Computed values

When V$_2$MoSi$_6$ (C222, No. 21) is calculated with r2SCAN, the unit cell volume is 230.2 Å³ and the number of atoms in the cell is 18.
When WRu4 (Cmcm) is calculated with r2SCAN, the unit cell volume is 279.4 Å³, the number of formula units Z is 4 and the volume per atom is 13.97 Å³.
When BaSrCuAs$_2$ (Cmc2$_1$, No. 36) is calculated with AM05, the unit cell volume is 553.9 Å³, the number of atoms in the cell is 20 and the volume per atom is 27.70 Å³.
When Mn$_3$Co$_3$Sb$_4$Te$_2$ (P$\bar{3}$m1, No. 164) is calculated with r2SCAN, the unit cell volume (Z = 1) is 244.2 Å³ and the volume per atom is 20.35 Å³.
We ran PET-MAD-S 1.6 (machine-learned potential) on α-RbN$_3$ (I4/mcm, No. 140) and found that its unit cell volume is 299.9 Å³ and its number of atoms in the cell is 16.
We ran r2SCAN on AuBiAs (P3m1, No. 156) and found that its unit cell volume (Z = 1) is 70.68 Å³.
When O8SSeTe2 (Cm) is calculated with r2SCAN, the unit cell volume (24 atoms) is 365.6 Å³.
We ran PBEsol on CoFe$_7$ (Fm$\bar{3}$m, No. 225) (remark: doubtful) and found that its unit cell volume (32 atoms) is 320.4 Å³ and its volume per atom is 10.01 Å³.
We ran r²SCAN+U on O6RuScTi (Pmn21) and found that its unit cell volume (18 atoms) is 201.2 Å³.
We ran PET-OMat-S+D3(BJ) (machine-learned potential) on RbAlSi (P6$_3$/mmc, No. 194) and found that its unit cell volume (Z = 2) is 177.8 Å³.
When NbIrGe (Pnma, No. 62) is calculated with PBE, the unit cell volume (Z = 4) is 189.9 Å³.
When Cs$_6$TlGaSb$_4$ (Cm, No. 8) is calculated with r2SCAN, the unit cell volume (24 atoms) is 1220 Å³.